Simulation summary

Task: estimate the DFT-r2SCAN result for TiZr2N (space group #71).
Answer: cell volume V 135.4 Å³ and number of atoms in the cell 8